Calculated properties

| Compound | Space group | Theory | Density [g/cm³] | Energy above competing phases [meV/atom] | Cohesive energy [eV/atom] |
|---|---|---|---|---|---|
| Mg₂AuF₆ | P4₂/mnm | DFT-r2SCAN | 5.37 | 121 | 4.14 |